elpasolite ErNaRb2F6; r2SCAN; density of states effective mass for electrons: 0.50 mₑ; N_C (300 K): 9e+18 cm⁻³; energy separation between the two lowest conduction bands: 1.94 eV; hole effective mass: 6.1 mₑ; density-of-states mass m_d* for holes: 20 mₑ; valence-band effective DOS at room temperature: 2.2e+21 cm⁻³
PdBa3Te2O9 (P-3m1, trigonal); r2SCAN; logarithmic volume derivative of the magnetic moment: 0.36; bulk modulus under hydrostatic loading: 125 GPa
ordered Mg0.4Zn0.6Se0.2S0.8 (I-4m2, tetragonal), magnesium-on-zinc antisite, Wyck. 4e, frac. coords 0 0 0.41, defect's lowest-energy growth limit; r2SCAN with HSE06 band edges; defect formation energy with E_F halfway between the VBM and CBM: 0.02 eV
InAgMg (P-6m2, hexagonal); r2SCAN; colour parameter L*: 91; CIE 1976 a* coordinate: 1; b* value: -2; CIE 1976 a,b chroma: 2
AlZnMoTi (Pmmm, orthorhombic); PBEsol; lowest ω_opt(Γ) (< 0 if imaginary): 149.9 cm^-1; λ: 0.426; electronic mean free path at room temperature: 7.189 nm
VTi2MgN4 (P2/c, monoclinic); r2SCAN; mass per unit volume: 4.96 g/cc; E_hull (compound itself excluded from the hull): 9 meV per atom; crystal binding energy relative to isolated atoms: 5.97 eV/atom; total density of states (TDOS) at E_F: 0.13 per eV per atom
RhTl2F8 (C2/m, monoclinic); r2SCAN; main component V_zz of the EFG tensor at Tl: -14.2 ×10²¹ V/m²; Tl-site field-gradient asymmetry parameter: 0.45; main component V_zz of the EFG tensor at Rh: -9.56 ×10²¹ V/m²; Rh-site field-gradient asymmetry parameter: 0.50
AuPdY (I4mm, tetragonal); r2SCAN; colour parameter L*: 66; CIE 1976 a* coordinate: 5; b* value: -5; CIE 1976 a,b chroma: 7